compound & space group & functional & result \\
\hline
C$_7$NBrF$_4$ & Pna2$_1$, no. 33 & r2SCAN+rVV10 shifted to the HSE06 gap & refractive index along the a axis at 589 nm 1.57; n$_b$(589 nm) 2.07; index of refraction for c-polarized light (589 nm) 1.91 \\
N$_2$TeS$_2$ & C2/m, no. 12 & r2SCAN+rVV10 & elastic stiffness constant C$_{46}$ 2.4 GPa \\
chalcopyrite BeGeAs$_2$ & - & DFT-r2SCAN & bulk modulus B$_0$ 77 GPa \\
KNdPdO3 & C2/m & DFT-r2SCAN & phonon free energy at 50 K 49 meV atom⁻¹; phonon free energy at 100 K 47 meV atom⁻¹; phonon free energy at 200 K 34 meV atom⁻¹; phonon free energy at 298 K 11 meV atom⁻¹; phonon free energy at 600 K -96 meV atom⁻¹; phonon free energy at 1000 K -296 meV atom⁻¹ \\